Calculated properties

Fe3Co3Ga2 (Amm2); r²SCAN; unit cell volume 193.6 Å³; number of atoms in the cell 16
Cd2ZnS3 (C2); Stillinger-Weber (force field); unit cell volume (24 atoms) 553.9 Å³
In6ReO12 (R-3); r²SCAN; unit cell volume (hexagonal axes, Z = 3) 701.7 Å³
Cs4NaGeWO3F9 (R3m); r²SCAN; unit cell volume (hexagonal axes) 1028 Å³; number of atoms in the cell 57; volume per atom 18.03 Å³
K3NaAu2P2 (Pm); r²SCAN+rVV10; unit cell volume 207.3 Å³; number of formula units Z 1
ScIn2Al2N5 (R3m); PET-OMat-S (machine-learned potential); unit cell volume (hexagonal axes) 407.3 Å³; number of formula units Z 3
tetragonal PbTiO3 (P4mm); PBE+rVV10L (remark: doubtful: it relaxed to a cell whose proportions differ from the given one's by over 8%); unit cell volume (Z = 1) 66.05 Å³; volume per atom 13.21 Å³
HgZn3S4 (Cm); MACE-MPA-0 (machine-learned potential); unit cell volume 349.4 Å³; number of formula units Z 2
Zr2PdPt6Au (C2/m); PBEsol; unit cell volume (Z = 8) 1274 Å³
GaAlNSb (Pmm2); PET-OMAD-S (machine-learned potential); unit cell volume 72.88 Å³; number of atoms in the cell 4; volume per atom 18.22 Å³
Nb2Ge3C5 (R3m); PET-OMAD-S (machine-learned potential); unit cell volume (hexagonal axes, 30 atoms) 385.2 Å³
NaGe5 (P-421m); PBEsol; unit cell volume (Z = 2) 245.8 Å³
Fr2MoAgBr6 (Fm-3m); PBEsol; unit cell volume 1252 Å³; number of formula units Z 4
Sn2GeC (P-4m2); LAK; unit cell volume 91.90 Å³; number of formula units Z 1
ordered Hf0.75Zr0.25O2 (I-42m); r²SCAN; unit cell volume (24 atoms) 264.7 Å³
NbPtNi4 (F-43m); r²SCAN; unit cell volume 291.2 Å³; number of formula units Z 4
HgBi2 (Fmmm); MACE-MPA-0 (machine-learned potential); unit cell volume (24 atoms) 760.0 Å³; volume per atom 31.67 Å³
GaAlP2 (P3m1); LDA; unit cell volume 79.07 Å³; number of formula units Z 1
Na2MgI4 (Pnma); r²SCAN; unit cell volume (Z = 4) 1091 Å³; volume per atom 38.97 Å³
HfTiNi2Ge4 (P4mm); r²SCAN; unit cell volume 121.1 Å³; number of atoms in the cell 8; volume per atom 15.14 Å³
Sc4InGa2AlN8 (Cm); WC; unit cell volume 342.3 Å³; number of atoms in the cell 32
EuSe2 (europium diselenide) (I4/mcm); LDA; unit cell volume 282.0 Å³; number of formula units Z 4
Sr2CuH6 (P-3m1); SevenNet-0 (machine-learned potential); unit cell volume (Z = 1) 108.3 Å³
Sc3MnCu2 (P4/mmm); r²SCAN; unit cell volume 106.7 Å³; number of formula units Z 1
ordered Sc0.8In0.2N (I4/m); PBEsol; unit cell volume (20 atoms) 228.2 Å³; volume per atom 11.41 Å³
Y5CuTe4 (I4/m); r²SCAN; unit cell volume 569.0 Å³; number of formula units Z 2
SnGe2SiS8 (P2); revPBE0; unit cell volume (12 atoms) 315.8 Å³; volume per atom 26.32 Å³
NbVFe (Imma); HSE06; unit cell volume (12 atoms) 162.6 Å³
Al4N3P (P3m1); PBEsol; unit cell volume 99.85 Å³; number of atoms in the cell 8
La6Mg2CoNi (I4/m); r²SCAN; unit cell volume 644.4 Å³; number of formula units Z 2; volume per atom 32.22 Å³
Na2CdSnTe4 (I-4); r²SCAN; unit cell volume (Z = 2) 614.0 Å³
Y2Zn17 (R-3m); r²SCAN; unit cell volume (hexagonal axes) 881.8 Å³; number of formula units Z 3